Calculated properties

When AgCu5Al2 (R-3m) is calculated with BLYP, the unit cell volume (hexagonal axes, 24 atoms) is 339.5 Å³.
We ran GGA-PBEsol on Ag3LaBa2O6 (P4/mmm, No. 123) and found that its unit cell volume is 206.8 Å³ and its number of formula units Z is 1.
We ran MS2 on Al2MnO4 spinel (Fd-3m, No. 227) and found that its unit cell volume is 549.9 Å³, its number of atoms in the cell is 56 and its volume per atom is 9.820 Å³.
When Al3InNSb3 (R3m, No. 160) is calculated with GGA-PBEsol, the unit cell volume (hexagonal axes) is 580.1 Å³ and the number of atoms in the cell is 24.
We ran r²SCAN on MoReSi4 (P4/mmm) and found that its unit cell volume (6 atoms) is 79.08 Å³.
We ran r2SCAN+rVV10 on Pu2NaRbCl8 (P2/m, No. 10) and found that its unit cell volume is 367.9 Å³ and its number of formula units Z is 1.
When SrInGaO4 (Imma) is calculated with GGA-PBEsol, the unit cell volume (Z = 4) is 384.4 Å³ and the volume per atom is 13.73 Å³.
When HgCd4S5 (R3m) is calculated with r2SCAN+rVV10, the unit cell volume (hexagonal axes) is 754.2 Å³ and the number of formula units Z is 3.
We ran r²SCAN on Rh3Ca2P3 (Pmmn, No. 59) and found that its unit cell volume (16 atoms) is 267.7 Å³.
When ordered YTa0.5Nb0.5O4 (C2, No. 5) is calculated with r2SCAN+D3(BJ)-ATM, the unit cell volume (24 atoms) is 292.7 Å³.
We ran LDA on ordered HfSn0.5Ge0.5O4 (Immm, No. 71) and found that its unit cell volume (24 atoms) is 272.4 Å³.
When IrThBa (Cmcm, No. 63) is calculated with r2SCAN+rVV10, the unit cell volume (12 atoms) is 411.1 Å³.